Simulation summary

| Formula | Space group | Functional | Result |
|---|---|---|---|
| MgZn4 | I4/m | BLYP | unit cell volume 176.7 Å³; number of formula units Z 2 |
| C18H10F2N2O4 | P-1 | rVV10 | unit cell volume (Z = 1) 360.0 Å³ |
| ZrWTe8 | P422 | PBEsol | unit cell volume (10 atoms) 288.7 Å³ |
| NbZr₂O₆ | P3̄m1 | rSCAN | unit cell volume 96.44 Å³; number of atoms in the cell 9 |
| Sr₂IrO₄ | I4/mmm | r²SCAN | volume of the conventional unit cell (Z = 2) 195.7 Å³; volume per atom 13.98 Å³ |
| LiTaO₃ | Pnma | HSE06 | volume of the unit cell 207.0 Å³; number of formula units Z 4 |
| In₄Ga₃P₅Bi₂ | R3m | PBEsol | volume of the unit cell (hexagonal axes) 892.5 Å³; number of formula units Z 3 |
| Mg₅CdS₆ | P3̄m1 | r2SCANh | unit-cell volume 216.1 Å³; number of atoms in the cell 12 |
| Ti₅Mg₃ | Cmmm | HSE06 | unit cell volume (16 atoms) 294.0 Å³ |
| ZnMn₄F₁₀ | R3̄m | r2SCAN+U | unit-cell volume (hexagonal axes) 508.5 Å³; number of atoms in the cell 45; volume per atom 11.30 Å³ |
| CoNiB₂ | Pmc2₁ | PET-OMat-S (machine-learned potential) | cell volume (8 atoms) 63.05 Å³ |
| MoIrCoNi | Pmmm | LDA | unit cell volume 48.31 Å³; number of atoms in the cell 4 |
| Mg₂HgZn₅Se₈ | P3m1 | PBEsol | cell volume V (16 atoms) 384.3 Å³ |
| AcNi₂As₂ | P4/nmm | r²SCAN | volume of the unit cell (Z = 2) 180.0 Å³; volume per atom 18.00 Å³ |
| WAs | I4₁md | MS2 | unit cell volume 126.9 Å³; number of formula units Z 4; volume per atom 15.86 Å³ |
| FeThN₂ | P4/mmm | r²SCAN | conventional cell volume (Z = 1) 51.56 Å³; volume per atom 12.89 Å³ |